Computed values

Q: What does r²SCAN+U give for triclinic NiSbF<sub>5</sub> [P-1, triclinic] (remark: without LO-TO splitting)?
A: The highest zone-center phonon is 532 cm⁻¹.